First-principles data

PET-OMAD-S (machine-learned potential) run on LuYH2O2S2 [Pm] finished: unit cell volume = 117.5 Å³, number of formula units Z = 1
WC run on In2CuAgSe4 [I-42m] finished: cell volume = 410.4 Å³, number of formula units Z = 2
DFT-PBEsol run on Zr6GeSb2 [P-62m] finished: volume of the unit cell = 191.3 Å³, number of atoms in the cell = 9
PBEsol+U run on MoV2O8 [Cmm2] finished: unit-cell volume (Z = 2) = 284.5 Å³